1. tetragonal Ba2InO3Br (P4/nmm), +1% (001) biaxial strain: PBEsol+D3(BJ) cell volume per atom 19.5 A^3/atom